Computed values

According to r²SCAN+rVV10 with HSE06 band edges, a vacant Se site in trigonal ordered CdSe0.8S0.2 (P3m1) (Wyckoff position 1b at (1/3, 2/3, 0.82), growth conditions that minimize the defect formation energy) (remark: further charges may be stable) has a formation energy with the Fermi level at midgap of 1.16 eV. According to r²SCAN+rVV10 with HSE06 band edges, a N substitutional on Se in monoclinic Sr2Si2Se5 (P2_1/c) (lattice site 4e (0.09, 0.08, 0.94), growth environment where the defect forms most readily) (remark: further charges may be stable) has a formation energy with the Fermi level at midgap of 1.83 eV. According to r²SCAN+rVV10 with HSE06 band edges, Al on Mg's site in La2MgZnTe5 (Cmc21) (in the growth that favours it most) (remark: further charges may be stable) has a formation energy with the Fermi level at midgap of 0.43 eV. At the r²SCAN with HSE06 band edges level, Si on Ga's site in InGaO3 (R-3) (in the growth that favours it most) shows a formation energy with the Fermi level at midgap of -0.61 eV. According to r²SCAN+rVV10 with HSE06 band edges, a vacant In site in tetragonal diindium tritelluride (I4_1md) (under the most favorable growth conditions for the defect) (remark: further charges may be stable) has a formation energy with the Fermi level at midgap of 1.13 eV. At the r²SCAN with HSE06 band edges level, a La substitutional on Sr in distorted perovskite strontium hafnium sulfide (under the most favorable growth conditions for the defect) shows a formation energy with the Fermi level at midgap of -1.07 eV. According to r²SCAN with HSE06 band edges, H in an interstitial position in orthorhombic barium orthosilicate (Pnma) (under the most favorable growth conditions for the defect) has a formation energy with the Fermi level at midgap of 1.24 eV. At the r²SCAN+rVV10 with HSE06 band edges level, an O substitutional on Se in monoclinic InSbSe (Pm) (Wyckoff 1a (0.6, 0, 0.86), at the chemical potential limit that most favors the defect) shows a formation energy with the Fermi level at midgap of 0.87 eV.